Computed values

Crystal, Space group, Theory, Remark, Magnetic moment [μB/formula unit]
MnFe5In4, P4/mmm, HSE, another spin order may be lower, 16.97
Sc3BO6, "Cmc2_1, orthorhombic", HSE, -, 0.00
Sm2RhAl4Ge2, "I4/mmm, tetragonal", r²SCAN, 4f moments left out, 0.00
L12 Ni3Al, -, LDA, -, 0.53
CsCl-type NaCl, -, r²SCAN, -, 0.00
Co7Pt, "P-6m2, hexagonal", r²SCAN, -, 13.15
CaNb2O6, "P-3, trigonal", r²SCAN, -, 0.00
Ca11Mg(O2)6F12, "P1, triclinic", r²SCAN, -, 0.00
Mn6SbO12, R-3, r²SCAN, -, 0.00
Na5Sb2H, Amm2, GGA-PBEsol, -, 0.00
CuCrO3, "Pnma, orthorhombic", r2SCAN+U, -, 1.0
KNiCl3, "Pm-3m, cubic", r2SCAN+rVV10, -, 0.00
CuGaSnTe4, "I-4, tetragonal", HSE, -, 0.00
SrCu4As2, "R-3m, rhombohedral", r²SCAN, -, 0.00
Fe2PtPdNi4, "Amm2, orthorhombic", GGA-PBEsol, another spin order may be lower, 9.24
CsPt2Zn3, Cmcm, r²SCAN, -, 0.00